We ran DFT (r2SCAN) on Li3Mg4Al3 [P63/mmc] and found that its unit cell volume (Z = 2) is 372.0 Å³ and its volume per atom is 18.60 Å³.
When Bi2ZnHf6 [P-62m, No. 189] is calculated with SevenNet-l3i5 (machine-learned potential), the conventional cell volume (9 atoms) is 200.8 Å³.
We ran DFT (r2SCAN) on TaRhNiTe2 [Pnma, No. 62] and found that its unit-cell volume (Z = 4) is 426.8 Å³ and its volume per atom is 21.34 Å³.
When Zn2TiO4 (zinc orthotitanate) [Imma, No. 74] is calculated with DFT (PBE), the unit cell volume is 312.8 Å³ and the number of formula units Z is 4.
When PdPtRhNb [P4mm, No. 99] is calculated with hybrid DFT (HSE06), the cell volume (4 atoms) is 60.97 Å³.
When ordered Hf0.5Zr0.5C [P-6m2, No. 187] is calculated with PET-MAD-S 1.6 (machine-learned potential), the unit cell volume is 51.09 Å³ and the number of atoms in the cell is 4.
When CrFeO3 [R-3, No. 148] is calculated with r2SCAN+U, the unit cell volume (hexagonal axes) is 298.2 Å³, the number of atoms in the cell is 30 and the volume per atom is 9.940 Å³.
We ran DFT (PBEsol) on Pt8GeSi3 [P2/m] and found that its unit cell volume is 186.9 Å³ and its number of atoms in the cell is 12.
We ran DFT (PBEsol) on AuCu3AgDy [R3m, No. 160] and found that its unit cell volume (hexagonal axes, 18 atoms) is 282.1 Å³.
When wurtzite gallium(III) arsenide [P63mc, No. 186] is calculated with PET-OMat-S (machine-learned potential), the unit-cell volume is 95.25 Å³ and the number of formula units Z is 2.
When CsAsF6 (cesium hexafluoroarsenate) [R-3, No. 148] is calculated with DFT (LDA), the volume of the unit cell (hexagonal axes) is 363.0 Å³ and the number of formula units Z is 3.
When LiHg2InS4 [Pmn21] is calculated with DFT (r2SCAN), the unit-cell volume (Z = 2) is 390.2 Å³.
When Mg4RbP2As [P4/mmm, No. 123] is calculated with DFT (LDA), the volume of the unit cell (Z = 1) is 189.0 Å³ and the volume per atom is 23.62 Å³.
When Ti2Si [I4/mcm] is calculated with DFT (PBEsol), the unit-cell volume (Z = 4) is 181.4 Å³ and the volume per atom is 15.12 Å³.
When MoBaF7 [P21/m, No. 11] is calculated with r2SCAN+U, the volume of the conventional unit cell is 258.1 Å³, the number of atoms in the cell is 18 and the volume per atom is 14.34 Å³.
We ran DFT (r2SCAN) on Sn4CdTe5 [I4/m, No. 87] and found that its conventional cell volume is 628.2 Å³ and its number of atoms in the cell is 20.
When Ta2WCo2B4 [C2/m] is calculated with DFT (PBE), the volume of the unit cell is 368.6 Å³ and the number of atoms in the cell is 36.
When CuFe3Sb4Te4 [Pm, No. 6] is calculated with DFT (r2SCAN) (remark: not the ground state), the cell volume V (12 atoms) is 353.7 Å³.
We ran BEEF-vdW on TiSn3S7Te [P3m1, No. 156] (remark: doubtful: it relaxed to a cell whose proportions differ from the given one's by over 8%) and found that its volume of the unit cell (Z = 1) is 307.5 Å³ and its volume per atom is 25.63 Å³.
When alpha-iron is calculated with DFT (PBE), the cell volume V is 22.63 Å³ and the number of atoms in the cell is 2.
We ran PET-OMat-S+D3(BJ) (machine-learned potential) on BiSb5Te9 [Cm] and found that its volume of the unit cell (Z = 2) is 970.2 Å³.
When Pb4SnS2Te3 [Cm, No. 8] is calculated with SevenNet-0 (machine-learned potential), the volume of the conventional unit cell is 633.0 Å³ and the number of atoms in the cell is 20.
We ran r2SCAN+rVV10 on NaVWO6 [Cm] and found that its cell volume (Z = 2) is 226.6 Å³.
We ran hybrid DFT (HSE06) on LaMg3 [I4/mmm, No. 139] and found that its unit cell volume is 437.7 Å³, its number of formula units Z is 4 and its volume per atom is 27.36 Å³.
We ran r2SCANh on Mo7Zr4SeO32 [P1, No. 1] and found that its volume of the unit cell (44 atoms) is 566.3 Å³.
When AlCo3Mo2 [P63/mmc, No. 194] is calculated with DFT (r2SCAN), the unit cell volume is 146.8 Å³ and the number of formula units Z is 2.
We ran hybrid DFT (HSE06) on Rb3AgNb4(PO4)8 [P1] and found that its conventional cell volume is 795.8 Å³ and its number of formula units Z is 1.
We ran DFT (r2SCAN) on Ni13La3B2 [P6/mmm, No. 191] and found that its unit cell volume (18 atoms) is 238.9 Å³.
We ran PET-OMat-S (machine-learned potential) on Mg5Hg2S6Te [R3m, No. 160] and found that its unit cell volume (hexagonal axes, 42 atoms) is 1076 Å³.
We ran MS2 on In2Pd2La [P21/m, No. 11] and found that its unit cell volume is 421.0 Å³ and its number of formula units Z is 4.
We ran PET-OMat-S (machine-learned potential) on ordered BaS0.25Se0.75 [Cmmm, No. 65] and found that its cell volume (16 atoms) is 583.0 Å³.
When ScLaMgO4 [I4mm, No. 107] is calculated with DFT (r2SCAN), the unit cell volume (Z = 2) is 171.7 Å³.